DFT results

Q: What does r²SCAN give for Ni4P16W [#15]?
A: The electrons per atom (filled shells, W 5d) is 5.3, the band centre from the Fermi level (filled shells, W 5d) is -3.77 eV, the electrons per atom (filled shells, Ni 3d) is 8.7, the band centre from the Fermi level (filled shells, Ni 3d) is -3.44 eV, the electrons per atom (filled shells, P 3p) is 3.4 and the band centre from the Fermi level (filled shells, P 3p) is -5.22 eV.

Q: What does r²SCAN give for AlBa2Mg3Sn4 [#115]?
A: The electrons per atom (filled shells, Ba 5p) is 6.0, the band centre from the Fermi level (filled shells, Ba 5p) is -14.29 eV, the electrons per atom (filled shells, Al 3p) is 2.2, the band centre from the Fermi level (filled shells, Al 3p) is -3.76 eV, the electrons per atom (filled shells, Sn 5s) is 1.6 and the band centre from the Fermi level (filled shells, Sn 5s) is -7.46 eV.

Q: What does r²SCAN+rVV10 give for C20H16F8I4O4 [#2]?
A: The electrons per atom (filled shells, I 5p) is 4.8, the band centre from the valence band top (filled shells, I 5p) is -1.53 eV, the electrons per atom (filled shells, F 2p) is 5.2 and the band centre from the valence band top (filled shells, F 2p) is -6.46 eV.

Q: What does r²SCAN+U give for Cl5CsLiPu [#15]?
A: The electrons per atom (filled shells, Cs 5p) is 6.0, the band centre from the valence band top (filled shells, Cs 5p) is -7.35 eV, the electrons per atom (filled shells, Pu 6d) is 1.8, the electrons per atom (filled shells, Pu 5f) is 5.2, the band centre from the valence band top (filled shells, Pu 5f) is -0.65 eV and the electrons per atom (filled shells, Cl 3p) is 5.5.

Q: What does r²SCAN give for FeLa3NiS7 [#173]?
A: The electrons per atom (filled shells, La 5d) is 1.7, the electrons per atom (filled shells, La 4f) is 0.2, the band centre from the valence band top (filled shells, La 4f) is -1.60 eV, the electrons per atom (filled shells, Ni 3d) is 8.5, the band centre from the valence band top (filled shells, Ni 3d) is -2.24 eV and the electrons per atom (filled shells, Fe 3d) is 6.2.

Task: estimate the r²SCAN result for Fr5O6Re [#12].
Answer: electrons per atom (filled shells, Re 5d) 3.9, band centre from the valence band top (filled shells, Re 5d) -4.02 eV, electrons per atom (filled shells, O 2p) 5.1 and band centre from the valence band top (filled shells, O 2p) -1.60 eV

Task: estimate the r²SCAN result for C4Cd3O12Pb [#155].
Answer: electrons per atom (filled shells, Pb 6s) 1.9, band centre from the valence band top (filled shells, Pb 6s) -5.41 eV, electrons per atom (filled shells, Pb 6p) 0.8, band centre from the valence band top (filled shells, Pb 6p) -4.44 eV, electrons per atom (filled shells, Cd 4d) 10 and band centre from the valence band top (filled shells, Cd 4d) -6.54 eV

Task: estimate the r²SCAN result for antiperovskite IrMn3N [#221].
Answer: electrons per atom (filled shells, Mn 3d) 5.5, band centre from the Fermi level (filled shells, Mn 3d) -3.12 eV, electrons per atom (filled shells, Ir 5d) 8.2, band centre from the Fermi level (filled shells, Ir 5d) -2.53 eV, electrons per atom (filled shells, N 2p) 4.4 and band centre from the Fermi level (filled shells, N 2p) -6.27 eV

Q: What does r²SCAN+rVV10 give for C10H8N2S2 [C2221]?
A: The electrons per atom (filled shells, C 2p) is 2.8, the band centre from the valence band top (filled shells, C 2p) is -4.62 eV, the electrons per atom (filled shells, H 1s) is 0.7, the band centre from the valence band top (filled shells, H 1s) is -5.63 eV, the electrons per atom (filled shells, N 2p) is 3.6 and the band centre from the valence band top (filled shells, N 2p) is -3.05 eV.

Task: estimate the r²SCAN result for Mg3Pd12Sb [#123].
Answer: electrons per atom (filled shells, Pd 4d) 9.4, band centre from the Fermi level (filled shells, Pd 4d) -2.62 eV, electrons per atom (filled shells, Sb 5s) 1.6, band centre from the Fermi level (filled shells, Sb 5s) -9.63 eV, electrons per atom (filled shells, Sb 5p) 3.0 and band centre from the Fermi level (filled shells, Sb 5p) -4.89 eV

Task: estimate the r²SCAN result for Ba3Ga2Pd7 [#166].
Answer: electrons per atom (filled shells, Ga 4p) 2.2 and band centre from the Fermi level (filled shells, Ga 4p) -3.34 eV

Q: What does r²SCAN+rVV10 give for Ba9Br14S2 [#147]?
A: The electrons per atom (filled shells, Ba 5p) is 6.0, the band centre from the valence band top (filled shells, Ba 5p) is -11.76 eV, the electrons per atom (filled shells, S 3p) is 5.5, the band centre from the valence band top (filled shells, S 3p) is -0.13 eV, the electrons per atom (filled shells, Br 4p) is 5.8 and the band centre from the valence band top (filled shells, Br 4p) is -1.94 eV.

Task: estimate the r²SCAN+U result for perovskite O3ScV.
Answer: electrons per atom (filled shells, Sc 3d) 1.2, band centre from the valence band top (filled shells, Sc 3d) -4.61 eV, electrons per atom (filled shells, V 3d) 3.1, band centre from the valence band top (filled shells, V 3d) -2.41 eV, electrons per atom (filled shells, O 2p) 5.0 and band centre from the valence band top (filled shells, O 2p) -4.33 eV

Task: estimate the r²SCAN result for KGaP2S7 [C2].
Answer: electrons per atom (filled shells, K 3p) 6.0, band centre from the valence band top (filled shells, K 3p) -13.08 eV, electrons per atom (filled shells, Ga 4s) 1.0, band centre from the valence band top (filled shells, Ga 4s) -6.94 eV, electrons per atom (filled shells, Ga 4p) 1.7 and electrons per atom (filled shells, P 3p) 2.8

Q: What does r²SCAN give for Ti2MoGe2 [P4/mbm]?
A: The electrons per atom (filled shells, Ti 3d) is 2.9, the band centre from the Fermi level (filled shells, Ti 3d) is -2.13 eV, the electrons per atom (filled shells, Mo 4d) is 5.4, the band centre from the Fermi level (filled shells, Mo 4d) is -2.15 eV, the electrons per atom (filled shells, Ge 4s) is 1.3 and the band centre from the Fermi level (filled shells, Ge 4s) is -9.75 eV.

Task: estimate the r²SCAN+rVV10 result for C13H14MnNO3 [#5].
Answer: electrons per atom (filled shells, N 2p) 3.1, band centre from the valence band top (filled shells, N 2p) -4.78 eV, electrons per atom (filled shells, H 1s) 0.6, band centre from the valence band top (filled shells, H 1s) -5.81 eV, electrons per atom (filled shells, Mn 3d) 5.8 and band centre from the valence band top (filled shells, Mn 3d) -1.19 eV